{"formula": "Ag16Ge7Hg8O32Re", "sg": "P1", "xc": "r²SCAN", "formation energy [eV/atom]": -0.80}
{"formula": "F2HOTl", "sg": "C2", "xc": "r2SCAN+rVV10", "formation energy [eV/atom]": -1.49}
{"formula": "O13Ti5W", "sg": "P-1", "xc": "HSE", "formation energy [eV/atom]": -2.93}
{"formula": "ordered Ba0.5Sr0.5Ag", "sg": "Amm2", "xc": "r²SCAN", "formation energy [eV/atom]": -0.27}
{"formula": "CoHf2LaN4", "sg": "Cmcm", "xc": "r²SCAN", "formation energy [eV/atom]": -1.51}
{"formula": "Br3Mg2PSn", "sg": "P-3m1", "xc": "r2SCAN+rVV10", "formation energy [eV/atom]": -1.10}
{"formula": "Ce2Cu2O2TeS", "sg": "Imma", "xc": "GGA-PBEsol", "formation energy [eV/atom]": -1.87}
{"formula": "SnGe4", "sg": "C2/m", "xc": "HSE", "formation energy [eV/atom]": 0.04}
{"formula": "Y3Ru2Zn", "sg": "P4/mmm", "xc": "r²SCAN", "formation energy [eV/atom]": -0.37}
{"formula": "NbWCo6", "sg": "P-3m1", "xc": "r²SCAN", "remark": "doubtful: it includes the strain energy of another functional's geometry", "formation energy [eV/atom]": 0.04}
{"formula": "Cr2AgCu", "sg": "P4/mmm", "xc": "r²SCAN", "formation energy [eV/atom]": 0.25}
{"formula": "Ba2O4Sn", "sg": "Pbam", "xc": "r²SCAN", "formation energy [eV/atom]": -2.46}
{"formula": "C14H10O4Sn", "sg": "P-1", "xc": "r2SCAN+rVV10", "formation energy [eV/atom]": -0.23}
{"formula": "Ni3Sn", "sg": "I4/mmm", "xc": "PET-OMat-S (machine-learned potential)", "formation energy [eV/atom]": -0.16, "measured": "Ni3Sn (MgCd3 type, P63/mmc): formation enthalpy -24.6 kcal/mol (298 K)"}
{"formula": "FeO24P6Ti4", "sg": "C2", "xc": "r2SCAN+U", "formation energy [eV/atom]": -2.76}
{"formula": "CdSeSnTe", "sg": "Amm2", "xc": "SCAN", "remark": "doubtful: it includes the strain energy of another functional's geometry", "formation energy [eV/atom]": -0.24}
{"formula": "Ir4La2Si3V", "sg": "P-4m2", "xc": "r²SCAN", "formation energy [eV/atom]": -1.02}
{"formula": "BaMg2Se3", "sg": "Immm", "xc": "r2SCAN+rVV10", "formation energy [eV/atom]": -1.75}
{"formula": "TaSbRh6", "sg": "P4/mmm", "case": "1 + 1 superlattice", "xc": "OFR2", "remark": "doubtful: it includes the strain energy of another functional's geometry", "formation energy [eV/atom]": -0.44}
{"formula": "Zr4GeC2S", "sg": "P-6m2", "xc": "rMS-RPBEl", "remark": "doubtful: it includes the strain energy of another functional's geometry", "formation energy [eV/atom]": -1.14}
{"formula": "CuInSe3Sr", "sg": "P2_1/m", "xc": "r²SCAN", "formation energy [eV/atom]": -1.11}
{"formula": "BiInS2", "sg": "P-3m1", "xc": "optB86b-vdW", "formation energy [eV/atom]": -0.37}
{"formula": "SrRuO3", "sg": "C2/m", "xc": "r²SCAN", "formation energy [eV/atom]": -1.92}
{"formula": "A15 Nb3Sb", "xc": "r²SCAN", "formation energy [eV/atom]": -0.36}